Computed values

Calculations on the (102) surface of CoSb2 [P21212] (no spin) with DFT-r2SCAN yield a surface formation energy of 0.9 J/m2.

With DFT-r2SCAN, we obtain for the (10-1) Sc6Sb5Se surface [C2/m] (top layer Sc6Sb5Se, then Sc6Sb5Se) a surface formation energy of 0.5 J/m2.

Calculations on the (0001) Al3Ti5N9H2 surface [R3m] with DFT-r2SCAN yield a surface formation energy of 0.1 J/m2.

With DFT-r2SCAN, we obtain for the (0001) Li3Al2 surface [R-3m] (top layer a half-occupied layer of Li, then Li and Al) a surface formation energy of 0.7 J/m2.

With DFT-r2SCAN, we obtain for the (010) surface of Fe2CoAl [Immm] a surface formation energy of 2.3 J/m2.

Calculations on the (0001) Sc4ZrP5 surface [P6_3/mmc] with DFT-r2SCAN yield a surface formation energy of 1.8 J/m2.

With DFT-r2SCAN, we obtain for the (10-10) LaScTeO6 surface [P-31c] (top layer Sc (out of ScTe), then 2 O, 2 O, Te (out of ScTe) and 2 O) a surface formation energy of 1.3 J/m2.

Calculations on the (1-10) surface of Cu2CdGe3S8 [P1] with DFT-r2SCAN (remark: may be polar) yield a surface formation energy of 0.4 J/m2.

With r²SCAN+rVV10, we obtain for the (102) surface of TlBi7O8Cl8 [P4mm] a surface formation energy of 0.5 J/m2.

Calculations on the (011) surface of CaAu2 [Imma] with r²SCAN+rVV10 yield a surface formation energy of 0.9 J/m2.

Calculations on the (001) Sc2Rh2Ga3 surface [C2/m] (top layer Ga, then Sc) with DFT-r2SCAN yield a surface formation energy of 1.5 J/m2.

With DFT-r2SCAN, we obtain for the (112) RhCu2Ga7 surface [P4/mnc] a surface formation energy of 0.8 J/m2.